Computed values

* MgZnTe2 in P-4m2, temperature: 300: Boltzmann equation in PET-MAD, on a structure that the potential relaxed and DFT didn't average lattice thermal conductivity at 300 K from the Boltzmann transport equation with a machine-learned potential 14.70 W m-1 K-1, MLIP-BTE lattice thermal conductivity κL in the best-conducting direction at 300 K 15.48 W m-1 K-1, smallest principal value of the MLIP-based BTE lattice thermal conductivity tensor at 300 K 13.14 W m-1 K-1, κL,max/κL,min at 300 K (MLIP, BTE) 1.18, average isotopically pure lattice thermal conductivity at 300 K (BTE, machine-learning potential) 15.36 W m-1 K-1, MLIP-BTE average phonon linewidth normalized by frequency at 300 K 0.82 %
* monoclinic LiAm2RuO6 in P21/c, #14: r2SCAN average net Bader charge per Li atom 0.90 e, average net Bader charge per Am atom 2.17 e, average net Bader charge per Ru atom 1.93 e, average net Bader charge per O atom -1.20 e
* orthorhombic Ta13Sn3 in Amm2, #38: r2SCAN elongation of the crystal's equilibrium form 1.09, ECS flatness 1.055, fractional area of the dominant set of symmetry-equivalent faces on the Wulff polyhedron 37 %, average surface energy of the equilibrium crystal shape 2.02 J m-2, E_f of a 5 nm nanoparticle 0.304 eV per atom, Wulff crystal sphericity 0.93
* hexagonal V4ZnC2As in P-6m2, #187: r2SCAN Im ε_inter at ħω = 0.5 eV 76, Im ε_inter at ħω = 0.75 eV 51, Im ε_inter at ħω = 1 eV 35, Im ε_inter at ħω = 1.25 eV 33, Im ε_inter at ħω = 1.5 eV 35, Im ε_inter at ħω = 2 eV 20
* tetragonal BaLaBiCuO5 in P4mm, #99: r2SCAN net spin moment 0.00 μ_B/atom
* tetragonal Sr2PtAu3Ge4 in P-4m2, #115: r2SCAN ε′(633 nm) -5.2, imaginary part of the dielectric constant at a wavelength of 633 nm 12
* trigonal ZrPd2P2 in P-3m1, #164: PBEsol stiffness matrix element C33 223.8 GPa, stiffness matrix element C44 75.39 GPa, intraband plasma frequency ωp (isotropic average) 5.719 eV, in-plane Drude plasma frequency 5.465 eV, Drude plasma energy ħω_p along the c axis 6.197 eV, orientationally averaged ρλ figure of merit 8.983 10⁻¹⁶ Ω m²
* Ca8Al in I4/mmm: r2SCAN electric field gradient Vzz at Al -1.30 ×10²¹ V/m², asymmetry parameter of the electric field gradient at Al 0.00, magnitude of the Al quadrupole coupling constant 4.62 MHz, frequency of the uppermost Al NQR line 1.38 MHz
* monoclinic BaV2TeO8 in P21/c, #14, Va_O, Wyckoff site 4e at 0.37, 0.54, 0.95, growth conditions giving the lowest defect formation energy: r2SCAN with HSE06 band edges (remark: further charges may be stable) defect formation energy of the +2 charge state for EF at the valence band edge -2.94 eV, defect formation energy of the +1 charge state for EF at the valence band edge -0.57 eV
* orthorhombic Ti2Pd3 in Cmcm, #63, calculated at 600 K: r2SCAN (remark: metallic, and in good metals electrons carry most of the heat; by r2SCAN, their part is 15 W/(m K) at 300 K; the lattice part leaves out scattering by electrons, so may be too high) κ_lat (a axis) 1.3 W m-1 K-1, b-direction phonon thermal conductivity kph 1.2 W m-1 K-1, c-axis lattice thermal conductivity 1.5 W m-1 K-1
* triclinic C20H34N6NiO4 in P-1, #2: r2SCAN+rVV10 ΔHf -0.24 eV per atom
* MoSeTe on SnS2: HSE06 with r2SCAN's spin-orbit shift (remark: unreliable, as it has next to no gap) calculated band gap of SnS2 2.457 eV, calculated band gap of MoSeTe 1.592 eV